HgP$_{2}$ [P4$_{3}$2$_{1}$2, tetragonal], As$_{\mathrm{P}}$, site 8b at 0.02 0.02 0.63, in the growth that favours it most | r2SCAN with HSE06 band edges | ΔH$_{f}$ (E$_{F}$ = E$_{VBM}$ + E$_{g}$/2) 0.16 eV
WNbCu6Te8 [No. 115] | r2SCAN+rVV10 | 5s-projected electron count per Te site in the occupied bands 1.8 | band center ε_5s − E$_{F}$ of occupied Te states -12.49 eV | 5p-projected electron count per Te site in the occupied bands 4.4 | band center ε_5p − E$_{F}$ of occupied Te states -4.14 eV